Computed values

Sr2Ag3InGa4 (P-4m2) was studied in r2SCAN, where its mean Bader basin volume (Sr) equals 19.8 Å³, its mean Bader basin volume (Ag) equals 24.6 Å³, its mean Bader basin volume (In) equals 24.7 Å³ and its mean Bader basin volume (Ga) equals 21.4 Å³.
Fm-3m PbSe(110) on P212121 KAs(001) was studied in r2SCAN+rVV10, where its work of separation equals 0.644 J/m², its shortest distance across equals 3.03 Å and its interface dipole equals 2.08 eV.